Computed values

## indium tin fluoride (InSnF₃) (P-1, no. 2)
optB86b-vdW results
volume of the unit cell: 198.5 Å³
number of formula units Z: 2

## chalcopyrite BeSiN2 (I-42d)
r2SCAN meta-GGA results
volume of the unit cell (16 atoms): 133.1 Å³
volume per atom: 8.320 Å³

## Ta₂RuCo intermetallic (P4/mmm, no. 123)
MACE-MPA-0 (machine-learned potential) results
remark: not the ground state
volume of the unit cell (Z = 1): 60.63 Å³

## Cd₃SbBr₂Cl (Pm, no. 6)
PET-OMAD-S (machine-learned potential) results
volume of the unit cell (Z = 1): 259.4 Å³

## copper thallium sulfide (CuTlS₂) (P-4m2, no. 115)
rSCAN results
volume of the unit cell: 88.85 Å³
number of atoms in the cell: 4

## hafnium tantalum carbide (Hf₃TaC₄) (Pmmm, no. 47)
r2SCAN-L results
volume of the unit cell: 96.80 Å³
number of atoms in the cell: 8

## tantalum niobium germanide (Ta₂NbGe₂) (P4/mbm, no. 127)
DFT (PBEsol) results
volume of the unit cell (Z = 2): 163.6 Å³

## Fr2ReF7 (C2/c)
r2SCAN meta-GGA results
volume of the unit cell (Z = 4): 780.8 Å³

## KHS (P2₁/m, no. 11)
r2SCAN meta-GGA results
volume of the unit cell (6 atoms): 138.8 Å³
volume per atom: 23.14 Å³

## nickel zirconium telluride (NiZr₂Te₂) (P-3m1, no. 164)
DFT-LDA results
volume of the unit cell (Z = 1): 115.3 Å³
volume per atom: 23.07 Å³

## Sr(OH)Cl·2H2O (P4/nmm)
r2SCAN+rVV10 results
volume of the unit cell: 207.0 Å³
number of formula units Z: 2

## Tb₂Ir₂CuZn intermetallic (C2/m, no. 12)
r2SCAN meta-GGA results
volume of the unit cell (12 atoms): 208.4 Å³
volume per atom: 17.37 Å³

## indium lithium oxide (InLiO) (P4/mmm, no. 123)
DFT-LDA results
volume of the unit cell: 38.01 Å³
number of atoms in the cell: 3
volume per atom: 12.67 Å³

## silver lead tin chloride (Ag₂PbSnCl₆) (R3, no. 146)
WC results
volume of the unit cell (hexagonal axes, Z = 3): 809.8 Å³

## Mg₃Sc₄Ir intermetallic (P4/mmm, no. 123)
BEEF-vdW results
volume of the unit cell: 173.6 Å³
number of formula units Z: 1
volume per atom: 21.70 Å³

## Ge₇Si (P-43m, no. 215)
r2SCANh results
volume of the unit cell: 178.0 Å³
number of formula units Z: 1
volume per atom: 22.25 Å³

## Hg₃PCl₃ (R-3m, no. 166)
r2SCAN+rVV10 results
volume of the unit cell (hexagonal axes, Z = 6): 1083 Å³

## magnesium chromium sulfide (Mg₂Cr₂S₅) (P2/m, no. 10)
r2SCAN+rVV10 results
volume of the unit cell (72 atoms): 1315 Å³
volume per atom: 18.26 Å³

## NiAu intermetallic (R-3m, no. 166)
r2SCAN+rVV10 results
volume of the unit cell (hexagonal axes): 85.54 Å³
number of formula units Z: 3
volume per atom: 14.26 Å³

## magnesium niobium nitride (Mg₂NbN₃) (C2/c, no. 15)
HSE06 hybrid DFT results
volume of the unit cell (24 atoms): 245.8 Å³

## cubic CdSe (F-43m, no. 216)
Stillinger-Weber (force field) results
volume of the unit cell: 221.4 Å³
number of atoms in the cell: 8
volume per atom: 27.68 Å³

## V3GaO6 (R3)
MACE-MPA-0 (machine-learned potential) results
remark: doubtful
volume of the unit cell (hexagonal axes, Z = 3): 700.1 Å³
volume per atom: 23.34 Å³

## MgGeTeO6 (P-31c)
HSE06 hybrid DFT results
volume of the unit cell: 194.6 Å³
number of formula units Z: 2
volume per atom: 10.81 Å³

## B2 ScIr (Pm-3m)
LAK results
volume of the unit cell: 34.10 Å³
number of formula units Z: 1